According to r²SCAN, Sc3FeB7 in Cmcm, No. 63 has a bulk modulus of 200 GPa.
At the PET-MAD-S 1.6 (machine-learned potential) level, In3Al5P6Sb2 in R3m shows a volume of 24 Å³/atom.
At the r²SCAN level, Pt9CdIn2 in P-3m1, No. 164 shows a volume of 16 Å³/atom.
At the r²SCAN level, Y2NiPt4Ge3 in P-4m2, No. 115 shows an energy of formation of -0.9 eV/atom.
According to r²SCAN, CaYCo2Si4 in Amm2, No. 38 has a width of hyperbolic range of 0.00 eV and a mean interband ε2 from 800 to 2500 nm of 25.
At the r²SCAN + spin-orbit coupling level, Rb2NaMnO4 in P21/m, No. 11 shows an orbital moments (spins along b, Mn) of -0.021 μB.
In experiments on SmFeO3 (Pnma), the optical gap is 2.06 eV. At the revPBE level, orthorhombic perovskite samarium orthoferrite (remark: 4f levels left out) shows a theoretical band gap of 0.7 eV.
At the r²SCAN+rVV10 level, Cs2S(100) on CaTiO3(010) shows a work of separation of 0.647 J/m², a shortest distance across of 2.39 Å and an interface dipole of -2.73 eV.
At the r²SCAN level, Rb2CdPuO6 in Fm-3m, No. 225 shows a unscreened plasma energy of free electrons of 1.93 eV, a lowest plasmon of 1.12 eV, a width of clear window above plasmon of 1.11 eV, a sunlight absorbed by an opaque piece of 77 %, a daylight through a 10 nm film of 80 % and a mean interband ε2 from 800 to 2500 nm of 2.6.
According to PET-OMat-S (machine-learned potential), CaCuIn2 in Cmcm, No. 63 has a lowest optical phonon at the zone centre (negative if imaginary) of 63.57 cm⁻¹.
According to r²SCAN+rVV10, GaSiSe in R-3m, No. 166 (remark: without LO-TO splitting) has a top optical phonon of 514 cm-1.
According to LDA, K3MgCuBiO6 in C2, No. 5 (remark: doubtful: it includes the strain energy of another functional's geometry) has an energy of formation of -1.5 eV/atom.
According to r²SCAN, TiTa5W6 in Immm has a states at Fermi level with spin-orbit coupling of 0.91 per eV per atom and a cohesive energy with spin-orbit coupling of 7.37 eV/atom.
According to r²SCAN, RhPdPt in P3m1, No. 156 has a reflectance (450 nm) of 71 %, a reflectance (550 nm) of 76 %, a reflectance (633 nm) of 78 % and a reflectance (650 nm) of 78 %.
According to DD-RSH-CAM with spin-orbit coupling, thortveitite-type calcium pyroarsenate has a theoretical band gap of 8.2 eV.
In experiments on AlN (P63mc), the thermal conductivity is 285 W/(m K) (300 K). According to HSE06, wurtzite AlN in P63mc (temperature: 300) has a lattice thermal conductivity along c at 300 K by the Boltzmann equation in HSE06 of 312.13 W/(m K).
At the r²SCAN level, Sr3(BO3)P in P63/mmc, No. 194 shows a density of 3.83 g/cm³, an energy above competing phases of -44 meV/atom and a cohesive energy of 5.51 eV/atom.
At the r²SCAN+rVV10 level, BaSr3Bi2O in I4mm, No. 107 shows a field gradient Vzz (Ba) of 4.33 ×10²¹ V/m², a field gradient's asymmetry (Ba) of 0.00, a quadrupole coupling size (Ba) of 24.7 MHz, a highest NQR line (Ba) of 12.4 MHz, a field gradient Vzz (O) of 2.26 ×10²¹ V/m² and a field gradient's asymmetry (O) of 0.00.
According to HSE06, a N-for-O substitution (N_O) in Sr2InNbO6 in P21/c, No. 14 (Wyckoff 4e, x = 0.19, y = 0.21, z = 0.46) (remark: further charges may be stable) has a transition level above valence band (+3/+2) of 1.51 eV, a transition level below conduction band (+3/+2) of 3.76 eV, a transition level above valence band (+2/-1) of 1.83 eV and a transition level below conduction band (+2/-1) of 3.45 eV.
According to r²SCAN + spin-orbit coupling, holes in Nb2PdSe2S4 in C2/m, No. 12 (remark: The undoped crystal's own electrons and holes change the coefficient by 10 μV/K or more up to 10²¹ per cm³ at 300 K, up to 10²¹ at 600 K and up to 10²¹ at 900 K, and the second set's often at heavier doping and lower temperature too. Those values, of which some even have their sign reversed, hang on the overlap, and on giving electrons and holes the same relaxation time. r2SCAN can close a real gap) has a Seebeck coefficient at 300 K (doping 1e+20 per cm³) of -8 μV/K and a Seebeck coefficient at 300 K (doping 1e+21 per cm³) of -17 μV/K.
At the r²SCAN level, BaMg2MnH8 in P-3m1, No. 164 shows a hole mass (in the ab plane) of 5.7 m_e.
According to r²SCAN, MoCrNi2 in P4/mmm, No. 123 has a Curie temperature of 1420 K, a mean field temperature of 1670 K, a Curie Weiss temperature of 1670 K and a magnon bandwidth of 775 meV.
At the r²SCAN level, L12 Au3Cu shows a density of states within about 0.4 eV of the Fermi level of 0.272 states/eV per atom.
According to r²SCAN, the (001) surface plane of Ba4PtP in C2/c, No. 15 (9.5 Å thick film) has a mean distance to the nearest neighbour of 3.099 Å, a distance between the film's outermost nuclei of 6.823 Å and a shortest distance between two atoms of 3.060 Å.
According to r²SCAN+rVV10, melt-quenched amorphous Si-Ge-O (cation ratio Si:Ge = 85:15) (remark: a learned potential made the glass; the cells have voids) has an electronic dielectric constant of 2.22 and a static dielectric constant of 4.12.
According to r²SCAN + spin-orbit coupling, K2CuRhCl6 in Fm-3m, No. 225 has a valence spin splitting of 0.00 meV, a valence spin splitting coefficient α of 0.00 eV Å, a conduction spin splitting of 0.00 meV and a conduction spin splitting coefficient α of 0.00 eV Å.
At the r²SCAN level, Cu2Ag2Au5 in C2/m, No. 12 shows an interband ε2 (3 eV) of 6.6 and an interband ε2 (5 eV) of 4.4.
According to GGA-PBEsol, Sr2CaSbBr2Cl in P4/mmm has a lowest optical phonon at the zone centre (negative if imaginary) of 33.78 cm⁻¹.
According to r²SCAN, YAuSn in P63mc, No. 186 has a plasma frequency of 1.54 eV, a rms Fermi velocity of 4.14 ×10⁵ m/s, a resistivity times mean free path of 116 ×10⁻¹⁶ Ω m², a lowest plasma frequency of 1.01 eV, a highest plasma frequency of 1.75 eV and a resistivity times mean free path along best axis of 97.2 ×10⁻¹⁶ Ω m².
According to PET-OMat-S (machine-learned potential), SrLaFeSnO6 in Pc (remark: not the ground state; without LO-TO splitting) has a top optical phonon of 661 cm-1.
According to HSE06 with spin-orbit coupling where it matters, averaged at 300 K, over all directions, Ba2Zn3As2O2 in I4/mmm, No. 139 has a mean hole mass in HSE06 of 0.43 mₑ.
According to r²SCAN, a random alloy of Cr0.5Ti0.5N in Fm-3m has an energy of formation of -1.4 eV/atom.